Calculated properties

Crystal, Symmetry, Theory, Remark, Result
CuSn3, C2/m, DFT (LDA), -, volume of the unit cell 177.9 Å³; number of atoms in the cell 8; volume per atom 22.24 Å³
Ag7In6, "R-3m, #166", DFT (r2SCAN), -, volume of the unit cell (hexagonal axes) 806.2 Å³; number of formula units Z 3
CaPo, Fm-3m, DFT (PBEsol), -, volume of the unit cell 269.0 Å³; number of formula units Z 4; volume per atom 33.63 Å³
RbO, "Immm, #71", BLYP, -, volume of the unit cell (8 atoms) 195.2 Å³
ScAuSi, "P-6m2, #187", DFT (r2SCAN), -, volume of the unit cell 106.0 Å³; number of formula units Z 2
Nb2CSi, "Pmmn, #59", DFT (r2SCAN), -, volume of the unit cell 113.9 Å³; number of atoms in the cell 8
Ga2B3P5, "Imm2, #44", PET-OMAD-S (machine-learned potential), -, volume of the unit cell 289.0 Å³; number of formula units Z 2
GeSiS, C2/c, r²SCAN+rVV10, -, volume of the unit cell (Z = 8) 536.4 Å³
TiNbB2, "P4/mmm, #123", DFT (PBE), -, volume of the unit cell 47.78 Å³; number of formula units Z 1; volume per atom 11.95 Å³
La2YCu2Ga2, "R-3m, #166", DFT (r2SCAN), -, "volume of the unit cell (hexagonal axes, 21 atoms) 458.6 Å³"
ScVO3, "Pnma, #62", DFT (PBE), -, volume of the unit cell 206.8 Å³; number of formula units Z 4; volume per atom 10.34 Å³
VGa, "Cmmm, #65", LAK, -, volume of the unit cell 57.11 Å³; number of formula units Z 2
BaCaBi2O4I2, "Amm2, #38", DFT (r2SCAN), -, volume of the unit cell (20 atoms) 473.0 Å³
Zn2AlNSe2, "Cmc21, #36", SevenNet-0+D3(BJ) (machine-learned potential), -, volume of the unit cell (24 atoms) 432.7 Å³
Hf3FeRh2, "P4/mmm, #123", hybrid DFT (HSE06), doubtful: the cell isn't fully relaxed, volume of the unit cell (Z = 1) 102.1 Å³; volume per atom 17.01 Å³
cubic titania, "Fm-3m, #225", SCAN+rVV10, -, volume of the unit cell 109.8 Å³; number of atoms in the cell 12; volume per atom 9.154 Å³
Ca2(O2)F2, "C2/c, #15", r²SCAN+rVV10, -, volume of the unit cell 310.1 Å³; number of formula units Z 4
SbSeI, Pnma, r²SCAN+rVV10, -, volume of the unit cell 384.2 Å³; number of atoms in the cell 12
Y2Pt3Si, "R-3m, #166", DFT (r2SCAN), -, "volume of the unit cell (hexagonal axes, 18 atoms) 323.8 Å³; volume per atom 17.99 Å³"
CsCl-type LaHg, "Pm-3m, #221", DFT (LDA), -, volume of the unit cell 55.48 Å³; number of formula units Z 1
Y6CSb2S3, C2/m, DFT (r2SCAN), -, volume of the unit cell (24 atoms) 581.1 Å³
Ir3In, "Pm-3m, #221", sX-LDA, -, volume of the unit cell 58.92 Å³; number of formula units Z 1; volume per atom 14.73 Å³
Zr2Nb3Fe, "R-3m, #166", DFT (r2SCAN), -, volume of the unit cell (hexagonal axes) 333.9 Å³; number of formula units Z 3
YRe2, "P63/mmc, #194", r²SCAN+rVV10, -, volume of the unit cell (Z = 4) 221.0 Å³